Calculated properties

formula  symmetry  case  theory  remark  result
Ca5Ag  No. 62  -  r²SCAN  -  nearest neighbours (Ca–Ag) 3.03 Å
Zr7Bi2  No. 189  -  r²SCAN  -  absorption of a small sphere in water (400 to 700 nm) 14 μm²/μm³; absorption of a small sphere in water (700 to 1350 nm) 4.1 μm²/μm³
YNi6P4  P-6m2  -  rVV10  -  energy of formation -0.60 eV/atom
low quartz (silica)  -  hafnium-copper pair (Hf_Si–Cu_i)  HSE  the host may rearrange around Hf_Si–Cu_i(-1); the host may rearrange around Cu_i(-1)  binding energy (positive if they attract) (Hf_Si(0) + Cu_i(-1) → Hf_Si–Cu_i(-1)) 1.00 eV
ScAs on AlN(000-1)  -  -  r²SCAN with HSE06 band edges  this method failed its lab check  electron barrier 2.64 eV; hole barrier 2.97 eV
Ba2YScO5  No. 36  -  r²SCAN  -  largest longitudinal e 0.95 C/m²; largest longitudinal d 26.9 pC/N; largest shear d 27.7 pC/N; size of hydrostatic d 17.8 pC/N; largest longitudinal g 154 mV m/N; largest thickness coupling k2 8.5 %
SrZrO3  Pnma  La on Sr's site, in the growth that favours it most  r²SCAN with HSE06 band edges  further charges may be stable  formation energy with Fermi level at valence band top (charge +1) -4.68 eV; formation energy with Fermi level at valence band top (charge 0) 0.47 eV
Ti2Pt8Si  No. 71  -  r²SCAN  -  states at Fermi level with spin-orbit coupling 0.24 per eV per atom; cohesive energy with spin-orbit coupling 5.79 eV/atom
CaNi3ZnAl  No. 10  -  r²SCAN  -  field gradient Vzz (Ca) 3.96 ×10²¹ V/m²; field gradient's asymmetry (Ca) 0.31; quadrupole coupling size (Ca) 3.91 MHz; highest NQR line (Ca) 0.830 MHz; field gradient Vzz (Zn) 6.59 ×10²¹ V/m²; field gradient's asymmetry (Zn) 0.43
TaMnIrNi  No. 47  -  r²SCAN+rVV10  -  density of states within about 0.2 eV of the Fermi level 0.503 states/eV per atom; mean Fermi velocity 4.210 10⁵ m/s; spin polarisation near the Fermi level -72.35 %; largest spin moment on one atom 3.125 μB
Li4VCl6F  No. 160  -  r²SCAN+U  -  nearest neighbours (Li–F) 1.87 Å; nearest neighbours (Li–Cl) 2.37 Å; nearest neighbours (V–Cl) 2.39 Å
AgCuGeSe3  No. 9  -  r²SCAN with HSE06 band edges  only lower bounds  p type limit above valence band -0.51 eV; n type limit below conduction band -0.16 eV
Ba4Hf3O10  No. 139  -  r²SCAN  -  electrons per atom (filled shells, Ba 5p) 5.9; band centre from the valence band top (filled shells, Ba 5p) -10.58 eV; electrons per atom (filled shells, Hf 5d) 1.8; band centre from the valence band top (filled shells, Hf 5d) -2.65 eV; electrons per atom (filled shells, O 2p) 5.1; band centre from the valence band top (filled shells, O 2p) -1.57 eV
LaRu3Ga2  No. 191  -  r²SCAN  -  shear modulus 63.3 GPa; Young's modulus 167 GPa; Poisson ratio 0.32; density 9.12 g/cm³; hydrostatic bulk modulus 153 GPa; universal anisotropy index 0.04
BaMoO3  No. 194  double counting: following, bands: r2scan, kelvin: 600  r²SCAN+DMFT at 600 K  -  magnetic ions' share of the states at the poorer edge of the gap by DMFT, taken as 0 if there is no gap or a wide band sets it 0.00 %
CuS2BrO8  No. 12  -  r²SCAN+rVV10  -  volume 14.8 Å³/atom